According to PBEsol, U₂Pd₂Sn (P4/mbm, no. 127) has a volume of the conventional unit cell of 210.0 Å³ and a number of atoms in the cell of 10.
According to PBEsol, LiCo₂Tl (P6₃/mmc, no. 194) has a volume of the conventional unit cell (8 atoms) of 114.4 Å³.
At the PBEsol level, NaScS₂ (R3m, no. 160) shows a volume of the conventional unit cell (hexagonal axes, Z = 3) of 239.5 Å³.
According to r2SCAN+rVV10, LuAl₂ (P6/mmm, no. 191) has a volume of the conventional unit cell (3 atoms) of 57.90 Å³ and a volume per atom of 19.30 Å³.
At the SevenNet-0 (machine-learned potential) level, Rb₂Ca₂SbBi (P4mm, no. 99) (remark: doubtful: it relaxed to a cell whose proportions differ from the given one's by over 8%) shows a volume of the conventional unit cell (6 atoms) of 260.4 Å³.
According to SevenNet-l3i5 (machine-learned potential), CrAg8 (I4/mmm) has a volume of the conventional unit cell of 322.3 Å³ and a number of atoms in the cell of 18.
At the PBEsol level, enargite Cu₃AsS₄ shows a volume of the conventional unit cell (16 atoms) of 284.0 Å³ and a volume per atom of 17.75 Å³.
According to r2SCAN+rVV10, Rb₄La₃CeS₈ (R3̄m, no. 166) has a volume of the conventional unit cell (hexagonal axes, 48 atoms) of 1449 Å³.
According to OFR2, LaWF₆ (Fm3̄m, no. 225) has a volume of the conventional unit cell (32 atoms) of 657.7 Å³ and a volume per atom of 20.55 Å³.
According to r2SCAN+D4, Zn₂SbI (P3̄m1, no. 164) has a volume of the conventional unit cell (8 atoms) of 247.3 Å³.
According to PBEsol, Na2SrSiS4 (P-421m) has a volume of the conventional unit cell of 434.5 Å³ and a number of formula units Z of 2.
At the HSE06 level, SrAgZn (P-62m) shows a volume of the conventional unit cell of 232.1 Å³ and a number of atoms in the cell of 9.
At the CHGNet 0.3.0 (machine-learned potential) level, CdMoF₆ (R3̄, no. 148) shows a volume of the conventional unit cell (hexagonal axes, Z = 3) of 398.9 Å³.
According to PBE, SrZnSb₂ (Pnma, no. 62) has a volume of the conventional unit cell of 455.8 Å³, a number of atoms in the cell of 16 and a volume per atom of 28.49 Å³.
According to LDA, Sr₂TiSnO₆ (C2/m, no. 12) has a volume of the conventional unit cell of 245.6 Å³ and a number of atoms in the cell of 20.
According to r2SCAN, Na₂RhH₅ (Fmm2, no. 42) has a volume of the conventional unit cell of 381.4 Å³ and a number of formula units Z of 4.
According to MS-B86bl, Ba2RuN2 (I4/mmm) has a volume of the conventional unit cell (10 atoms) of 230.2 Å³.
At the r2SCAN level, NbV₂O₆ (C2/m, no. 12) shows a volume of the conventional unit cell (36 atoms) of 379.4 Å³.
At the r2SCAN level, ThP₂O₇ (Pca2₁, no. 29) shows a volume of the conventional unit cell of 701.6 Å³ and a number of atoms in the cell of 40.
According to r2SCAN, La₃Ta₂N₆ (I4/mmm, no. 139) has a volume of the conventional unit cell of 334.2 Å³ and a number of formula units Z of 2.
At the PET-OMat-S (machine-learned potential) level, La₂Ti₄Co₃Ir (Amm2, no. 38) shows a volume of the conventional unit cell (Z = 2) of 370.5 Å³.
According to PBEsol, Zr2TiCu3 (P4/mmm) has a volume of the conventional unit cell (6 atoms) of 94.71 Å³ and a volume per atom of 15.79 Å³.
According to PBE, Ge5C3 (P-43m) has a volume of the conventional unit cell of 118.9 Å³, a number of formula units Z of 1 and a volume per atom of 14.86 Å³.
At the SevenNet-l3i5 (machine-learned potential) level, Sn2Si3Ge5 (R3m) shows a volume of the conventional unit cell (hexagonal axes) of 738.5 Å³ and a number of formula units Z of 3.